| Compound | Space group | System | Functional | Remark | Result |
|---|---|---|---|---|---|
| GaAl2As3 | Cc | As on Al's site, site 4a at 0.5 0.08 0.5, in the growth that favours it most | r²SCAN with HSE06 band edges | - | formation energy at the VBM for charge state +2 0.04 eV; formation energy at the VBM for charge state +1 0.64 eV; formation energy at the VBM for charge state 0 1.69 eV; formation energy at the VBM for charge state -1 3.70 eV; formation energy at the VBM for charge state -2 5.87 eV; formation energy at the VBM for charge state -3 8.42 eV |
| tantalum pentoxide | Cm | F$_{\mathrm{O}}$ defect, Wyckoff site 4b, x = 0.43, y = 0.27, z = 0.38, growth conditions minimizing the defect formation energy | r²SCAN with HSE06 band edges | further charges may be stable | formation energy at the VBM for charge state +1 -1.90 eV |